Computed values

BiMnFeAmO6 (P21)
functional: r²SCAN+U
effective density of states for holes at room temperature: 1.8e+21 cm^-3
separation of the two highest valence bands in the VBM spin channel: 0.00 eV
energy offset to the valence-band maximum of the other spin channel: 0.96 eV

Mo2OCl8 (C2/m)
functional: r²SCAN+U+rVV10
effective density of states for holes at room temperature: 5.6e+19 cm^-3
separation of the two highest valence bands in the VBM spin channel: 0.38 eV
energy offset to the valence-band maximum of the other spin channel: 0.96 eV

CrSnSe3 (R-3)
functional: r²SCAN+rVV10
effective density of states for holes at room temperature: 1.8e+19 cm^-3
separation of the two highest valence bands in the VBM spin channel: 0.43 eV
energy offset to the valence-band maximum of the other spin channel: 0.20 eV

NiSnTaO6 (P42nm)
functional: r²SCAN+U
effective density of states for holes at room temperature: 1.1e+20 cm^-3
separation of the two highest valence bands in the VBM spin channel: 0.00 eV
energy offset to the valence-band maximum of the other spin channel: 0.27 eV

CaNi2TeO6 (R3)
functional: r²SCAN+U
effective density of states for holes at room temperature: 1.7e+21 cm^-3
separation of the two highest valence bands in the VBM spin channel: 0.00 eV
energy offset to the valence-band maximum of the other spin channel: 0.10 eV

K3MnIn3Br8 (R-3m)
functional: r²SCAN+U+rVV10
effective density of states for holes at room temperature: 2.7e+20 cm^-3
separation of the two highest valence bands in the VBM spin channel: 0.00 eV
energy offset to the valence-band maximum of the other spin channel: 0.01 eV

trirutile-type Li2MoF6 (P42/mnm)
functional: r²SCAN+U
effective density of states for holes at room temperature: 3.2e+20 cm^-3
separation of the two highest valence bands in the VBM spin channel: 0.00 eV
energy offset to the valence-band maximum of the other spin channel: 2.72 eV

K2CuUCl8 (P2/m)
functional: r²SCAN+U
effective density of states for holes at room temperature: 2.5e+20 cm^-3
separation of the two highest valence bands in the VBM spin channel: 0.13 eV
energy offset to the valence-band maximum of the other spin channel: 0.27 eV